Computed values

| crystal | space group | system | theory | remark | result |
|---|---|---|---|---|---|
| rhombohedral yttrium oxyfluoride | - | Br interstitial migration, singly positive | r2SCAN | - | E_mig for 3D diffusion 1.84 eV |
| zinc-blende ZnTe | - | v_Te-mediated Se_Te diffusion, net charge 0 | HSE06 | - | E_mig for 3D diffusion 2.10 eV; highest transition state energy for dopant hopping 1.77 eV |
| ordered zinc-blende SiGe | - | Na interstitial migration, singly positive | r2SCAN | - | barrier to long-range migration in 3D 1.10 eV |
| β-gallium oxide | - | S interstitial migration, net charge 0 | HSE06 | - | migration barrier E_m in the [0 1 0] direction 0.46 eV |
| hexagonal lanthanum oxide | - | F interstitial migration, singly negative | RPA+ on HSE06's orbitals | this method missed its lab check | diffusion barrier in the (0 0 1) plane 1.42 eV |
| zinc-blende aluminum arsenide | - | Mg interstitial migration, doubly positive | r2SCAN | - | barrier to long-range migration in 3D 1.07 eV |
| bixbyite scandium oxide | - | Ca interstitial migration, doubly positive | r2SCAN | - | E_mig for 3D diffusion 2.29 eV |
| hexagonal boron nitride | - | S interstitial migration, net charge 0 | r2SCAN | - | migration energy in the (0 0 1) plane 0.11 eV |
| ZnO | - | Ni migration by the interstitial mechanism, wurtzite, charge +2, unpaired electrons: 2 | RPA+ on r2SCAN's orbitals | this method missed its lab check | diffusion barrier in the (0 0 1) plane 1.26 eV |
| θ-alumina | - | Ni interstitial migration, doubly positive, unpaired electrons: 2 | HSE06 | - | migration barrier E_m in the [0 1 0] direction 0.53 eV |
| rutile titanium dioxide | - | Ru interstitial migration, net charge +4, unpaired electrons: 2 | r2SCAN | r2SCAN's barrier changed by -0.53 eV from the smaller supercell to the larger, so it may not be converged in the cell's size | migration energy in the (0 0 1) plane 1.77 eV |
| SiC | F-43m | Br migration by the interstitial mechanism, 3C, charge +1 | HSE06 | r2SCAN's barrier changed by -0.31 eV from the smaller supercell to the larger, so it may not be converged in the cell's size; In r2SCAN a form with the displaced host atom further from the guest, or the host further rearranged, lies up to 0.4 eV below the lowest compact form | E_mig for 3D diffusion 1.48 eV |
| monoclinic zirconia | - | Pd interstitial migration, net charge 0 | r2SCAN | this method missed its lab check | diffusion barrier in the (1 0 0) plane 2.36 eV |
| β-silicon nitride | - | Mn interstitial migration, doubly positive, unpaired electrons: 5 | r2SCAN | this method missed its lab check | activation energy for migration along [0 0 1] 0.02 eV |
| α-beryllium oxide | - | Be vacancy diffusion, ion charge: 2, path: the easiest | HSE06 on a learned potential's paths | - | E_m 1.38 eV |
| zinc-blende indium phosphide | - | v_P-mediated Se_P diffusion, net charge 0 | HSE06 | - | E_mig for 3D diffusion 2.31 eV; highest transition state energy for dopant hopping 1.78 eV |
| monoclinic Cu1 N4 Na2 O12 | P21/c | Na vacancy diffusion, ion charge: 1, path: the easiest | HSE06 on a learned potential's paths | - | E_m 0.40 eV |